Calculated properties

According to linear response in r2SCAN, orthorhombic lanthanum monogermanide [Cmcm] has a total EPC strength of 0.48.